First-principles data

L12 TaCo3 (Pm-3m, #221) / PBE / mass per unit volume: 12.36 g/cm3 / decomposition energy ΔEd (compound minus competing phases): 7 meV/atom / cohesive energy: 6.04 eV atom⁻¹ / electronic DOS g(EF): 0.83 per eV per atom; vs lab value: density = 12.25 g/cm³ (α, Cu3Au type, X-ray density, metastable phase, X-ray diffraction)
InBPSb (R3m, #160), +3% (0001) biaxial strain / PBEsol / orientationally averaged effective hole mass (harmonic average): 0.122 m0 / modulus of rigidity (Hill average): 42.90 GPa / E_VRH: 104.7 GPa / C11: 116.5 GPa / C12: 27.93 GPa
ScTlS2 (P6_3/mmc, #194), -1% (10-10) biaxial strain / r2SCAN / static dielectric constant: 26
NiFe2F6 (Cmmm) / r2SCAN+U / maximum local moment m_max: 3.47 μB / μ_0M_s: 0.22 T / E(lowest non-FM order) − E(FM): -18 meV per magnetic atom
OsO2 (P4_2/mnm, #136), at a pressure of 5 GPa / LDA / N(E) within ~0.2 eV of EF: 0.450 states/eV per atom
YRhGe2 (Immm, #71) / r2SCAN / mass per unit volume: 7.44 g/cm3 / decomposition energy ΔEd (compound minus competing phases): -13 meV/atom / cohesive energy: 5.23 eV atom⁻¹ / electronic DOS g(EF): 0.25 per eV per atom
TiAl (P-6m2), -1% biaxial strain in the (0001) plane / LDA / N(E) within ~0.2 eV of EF: 1.129 states/eV per atom / Fermi velocity averaged over the Fermi surface: 3.127 10⁵ m/s / mean in-plane stress (negative in compression): -2.292 GPa
Zn2P2Se6 (C2/m) / r2SCAN+rVV10 / frequency of the softest optical mode at the Brillouin-zone center: 45 cm-1 / max. Gamma-point phonon frequency (incl. LO/TO splitting): 483 cm-1
spinel MgCo2O4 / r2SCAN+U / maximum phonon frequency ω_max at the Gamma point (no NAC): 727 cm-1 / ν (strongest IR line): 553 cm-1 / ratio of strongest-line to total infrared intensity (I_max/I_tot): 59 % / IR intensity of the strongest mode: 2088 km/mol per formula unit / ΣI_IR/V (all modes): 53.25 km/mol per Å³
YAuO3 (Pnma) / r2SCAN / mass per unit volume: 8.28 g/cm3 / decomposition energy ΔEd (compound minus competing phases): 102 meV/atom / cohesive energy: 5.19 eV atom⁻¹
WSeBr4 (I4, #79) / HSE06 / computed direct gap Eg^dir: 2.18 eV
BaAg2CuTe3 (C2/m, #12), Li_{i} defect / r2SCAN / binding energy Eb of one inserted Li atom: 0.88 eV / single-Li insertion potential: 0.88 V / change in cell volume induced by one extra lithium atom: 13.8 Å3 / change in total magnetic moment of the cell on adding one Li atom: 0.00 μB
rock-salt PbTe (Fm-3m), +1% biaxial strain in the (001) plane / PBEsol / min. optical phonon freq. at Γ (imag. as negative): 30.41 cm-1
SrLuCuTe3 (Cmcm) / HSE06 / E_form: -1.4 eV atom⁻¹
NaSbTe2 (R-3m, #166), temperature: 600, carriers: holes, doping: 19 / PBEsol / hole deformation potential Ξh: 2.2 eV / ε∞ used in AMSET: 16.3 / DC dielectric constant specified in the AMSET settings: 50.1 / effective polar-mode energy Epo: 20 meV / longitudinal modulus used as AMSET input: 55 GPa
SrUON2 (P4/mmm) / r2SCAN / static dielectric constant: 117